DFT results

PBEsol+D3 predicts that V_C^0 in K2CO3 in P21/c, No. 14 (24 atoms per supercell, pure elements as reference) (remark: doubtful: it includes the strain energy of another functional's geometry) has a formation energy of 6.50 eV.

r²SCAN+rVV10 gives C4H7N5O in P-1 an elastic constant (C24) of -8.3 GPa, an elastic constant (C25) of 5.9 GPa, an elastic constant (C26) of -14.6 GPa, an elastic constant (C34) of -2.6 GPa, an elastic constant (C35) of -9.4 GPa and an elastic constant (C36) of -2.2 GPa.

r²SCAN+SOC predicts that valence-band holes in calcium bismuth oxide (Ca4Bi6O13) in Amm2, No. 38 has a Seebeck coefficient at 600 K (doping 1e+18 per cm³) of 701 μV/K, a Seebeck coefficient at 600 K (doping 1e+19 per cm³) of 504 μV/K, a Seebeck coefficient at 600 K (doping 1e+20 per cm³) of 310 μV/K and a Seebeck coefficient at 600 K (doping 1e+21 per cm³) of 138 μV/K.

r²SCAN+rVV10 predicts that TaK3Po2Se2 in Fmm2, No. 42 has a hole mass (along b) of 0.43 m_e, a hole mass (along c) of 0.63 m_e and a hole mass (along a) of 3.2 m_e.

PBEsol gives Sc2SrS2Se2 in Cccm, No. 66 a formation energy of -1.75 eV/atom.

r2SCAN predicts that a neutral Zn vacancy in Sc2AgZn in Fm-3m has a change of the net moment by a vacancy of 0.00 μB.

r2SCAN predicts that the Cs-Rb-Ga compound Cs2RbGa9 in I-4m2, No. 119 has a formation energy of -0.23 eV/atom.

r²SCAN+rVV10 predicts that C8H6N4 in P-1, No. 2 has an electrons per atom (filled shells, C 2p) of 2.8, a band centre from the valence band top (filled shells, C 2p) of -4.83 eV, an electrons per atom (filled shells, H 1s) of 0.7, a band centre from the valence band top (filled shells, H 1s) of -5.60 eV, an electrons per atom (filled shells, N 2p) of 3.2 and a band centre from the valence band top (filled shells, N 2p) of -3.96 eV.